{"formula": "GeSc2Te4", "sg": "R-3m", "xc": "r2SCAN+rVV10", "unit-cell parameter a [Å]": 4.151, "lattice constant c [Å]": 40.93, "calculated density [g/cm3]": 5.489, "avg. NN distance r_NN [Å]": 2.887, "shortest Te nearest-neighbour distance [Å]": 2.832, "d_max from Te to its first coordination shell [Å]": 3.066}
{"formula": "Ti₃Nb₃Si₄", "sg": "Amm2", "xc": "r2SCAN", "mean atoms-in-molecules (AIM) charge on Ti [e]": 1.18, "mean atoms-in-molecules (AIM) charge on Nb [e]": 0.64, "mean atoms-in-molecules (AIM) charge on Si [e]": -1.37}
{"formula": "1T-titanium(IV) sulfide", "case": "Ti interstitial", "xc": "HSE06", "remark": "further charges may be stable", "transition level ε(4+/3+) measured from the VBM [eV]": 0.59, "transition level ε(4+/3+) measured down from the CBM [eV]": 0.04, "transition level ε(3+/2+) measured from the VBM [eV]": 0.60, "transition level ε(3+/2+) measured down from the CBM [eV]": 0.02, "transition level ε(2+/+) measured from the VBM [eV]": 0.62, "transition level ε(2+/+) measured down from the CBM [eV]": 0.00}
{"formula": "β-magnesium arsenide", "sg": "P3̄m1", "case": "at 300 kelvin", "xc": "r2SCAN", "phonon frequency at 50% of cumulative κ_lat (grain size 100 nm) [cm⁻¹]": 81, "phonon frequency at 90% of cumulative κ_lat (grain size 100 nm) [cm⁻¹]": 219}
{"formula": "Hf₆AuSb₂", "sg": "P6̄2m", "xc": "r2SCAN", "mean atoms-in-molecules (AIM) charge on Hf [e]": 1.04, "mean atoms-in-molecules (AIM) charge on Au [e]": -2.49, "mean atoms-in-molecules (AIM) charge on Sb [e]": -1.87}
{"formula": "Hf₂PtH₂", "sg": "I4/mmm", "xc": "HSE06", "N(E) within ~0.2 eV of E_F [states/eV per atom]": 0.487, "polycrystalline shear modulus in the Voigt-Reuss-Hill approximation [GPa]": 40.12, "VRH-averaged elastic modulus E [GPa]": 111.5, "elastic stiffness coefficient c11 [GPa]": 219.8, "elastic stiffness coefficient c12 [GPa]": 119.8, "elastic stiffness coefficient c13 [GPa]": 153.2}
{"formula": "TlHgF3", "sg": "Pnma", "xc": "HSE06", "calculated E_gap [eV]": 3.82}
{"formula": "Ga₄SnSb₂Te", "sg": "I4̄2m", "xc": "r2SCAN+SOC", "remark": "The undoped crystal's own electrons and holes change the coefficient by 10 μV/K or more up to 10¹⁸ per cm³ at 600 K and up to 10¹⁹ at 900 K, and the second set's often at heavier doping and lower temperature too. Those values, of which some even have their sign reversed, hang on the gap, and on giving electrons and holes the same relaxation time. r2SCAN usually makes a gap too narrow. HSE06 gives these bands a gap of 0.63 eV", "thermoelectric power of the undoped crystal at 300 K [μV K⁻¹]": -354, "thermoelectric power of the undoped crystal at 600 K [μV K⁻¹]": -213, "thermoelectric power of the undoped crystal at 900 K [μV K⁻¹]": -185}
{"formula": "Er3CuSnS7", "sg": "P63", "case": "Mg on Cu's site", "xc": "HSE06", "remark": "4f levels left out", "transition level ε(+/-) measured from the VBM [eV]": 2.09, "transition level ε(+/-) measured down from the CBM [eV]": 0.40}
{"formula": "post-perovskite Fe2O3", "sg": "Cmcm", "xc": "r2SCAN+U", "μ_0M [T]": 0.00, "ferromagnetic stabilization energy relative to the lowest competing magnetic order [meV per magnetic atom]": -174, "measured": "Fe2O3 (maghemite (γ)): saturation magnetisation 0.528 T"}
{"formula": "FeIr2Pt", "sg": "P2/m", "xc": "HSE06", "calculated E_gap [eV]": 0.00}
{"formula": "Ta3SiBi2", "sg": "C2/m", "xc": "r2SCAN+rVV10", "calculated density [g/cm3]": 12.52, "decomposition energy (negative if stable) [meV atom⁻¹]": 115, "atomization energy per atom [eV/atom]": 6.03, "density of states at the Fermi energy [per eV per atom]": 0.44}
{"formula": "Ca₂Mo₃O₈", "sg": "P1̄", "case": "at 600 kelvin", "xc": "r2SCAN+U", "κ_L along a in a single 100 nm grain [W/mK]": 2.9, "κ_L ∥ b (within one 100 nm grain) [W/mK]": 4.0, "κ_L along c in a single 100 nm grain [W/mK]": 2.5}
{"formula": "LaYNi₂Si₄", "sg": "Amm2", "xc": "r2SCAN", "n(Ni 3d) per atom summed over filled states": 8.9, "occupied Ni 3d band center relative to the Fermi level [eV]": -2.51, "n(Si 3p) per atom summed over filled states": 2.9, "occupied Si 3p band center relative to the Fermi level [eV]": -3.55}
{"formula": "NiRh₄CuIn₂", "sg": "P4/mmm", "xc": "r2SCAN", "ρλ product along the least favorable axis [×10⁻¹⁶ Ω m²]": 16.0, "current spin polarisation P [%]": 44}
{"formula": "non-crystalline tantalum titanium bismuth oxide (Ti/(Ta+Ti+Bi) = 0.32, Bi/(Ta+Ti+Bi) = 0.18)", "xc": "r2SCAN+rVV10", "remark": "a learned potential made the glass; this method failed its lab check; its conductivities tend to be low", "vibrational thermal conductivity at 600 K in the Allen–Feldman model [W/mK]": 0.871}
{"formula": "Cu₇Ag", "sg": "Fm3̄m", "case": "same cell size and shape as Pd₇Ag", "xc": "BEEF-vdW", "remark": "doubtful", "Debye temperature Θ_D from the average sound velocity [K]": 234.7}
{"formula": "NASICON-type Na₄Hf₂Si₃O₁₂", "xc": "r2SCAN", "calculated density [g/cm3]": 4.51, "decomposition energy (negative if stable) [meV atom⁻¹]": 0, "atomization energy per atom [eV/atom]": 6.11}
{"formula": "Rb₆IBr₅", "sg": "C2/m", "xc": "r2SCAN+SOC", "valence-band spin splitting Δ_v [meV]": 0.00, "valence-band spin-splitting strength α_v [eV Å]": 0.00, "conduction-band spin splitting [meV]": 0.00, "spin-splitting strength α in the conduction band [eV Å]": 0.00}
{"formula": "CrRh₃Ga₂", "sg": "Cmmm", "xc": "r2SCAN", "shortest Rh–Ga distance [Å]": 2.54, "shortest Cr–Rh distance [Å]": 2.64}
{"formula": "ordered La₄ScSbSe₀.₅S₁.₅", "sg": "C2/m", "case": "same cell size and shape as La₈Al₂Sb₂SeS₃", "xc": "HSE06", "calculated E_gap [eV]": 0.00}
{"formula": "La6PdAg5", "sg": "Cmmm", "xc": "r2SCAN", "La 5d projected DOS at the Fermi level (states/eV per La atom)": 1.06, "La 4f projected DOS at the Fermi level (states/eV per La atom)": 0.13, "Pd 4d projected DOS at the Fermi level (states/eV per Pd atom)": 0.18, "Ag 4d projected DOS at the Fermi level (states/eV per Ag atom)": 0.070}
{"formula": "Ru₃LiSi₂", "sg": "P4/mmm", "xc": "PBEsol", "elastic stiffness coefficient c33 [GPa]": 222.3, "elastic stiffness coefficient c44 [GPa]": 89.55, "ħω_p (directional average) [eV]": 6.745, "in-plane Drude plasma frequency [eV]": 7.537, "intraband plasma frequency ω_p (E ∥ c) [eV]": 4.783, "ρ_0λ averaged over transport directions [10⁻¹⁶ Ω m²]": 6.876}
{"formula": "Sr2SeH2", "sg": "C2/m", "xc": "PBEsol", "remark": "doubtful: it relaxed to a cell whose proportions differ from the given one's by over 8%", "mean atomic volume [Å³/atom]": 19.5}